Calculated properties

Crystal	Space group	Method	Result
orthorhombic PSBr	Pbcm	rev-vdW-DF2	total spin moment per formula unit 0.00 μB
cubic LaCu₃O₄	Pm3̄n	r2SCAN+U	net moment per formula unit 2.0 μB